Calculated properties

formula, space group, method, remark, bulk over shear modulus, longitudinal sound speed [km/s], transverse sound speed [km/s], mean sound speed [km/s], Debye temperature [K], minimum lattice thermal conductivity [W/(m K)]
Sc4MgRuGa2, R-3m, r²SCAN, "metallic, and in good metals electrons carry most of the heat", 2.00, 5.43, 2.98, 3.32, 372, 0.90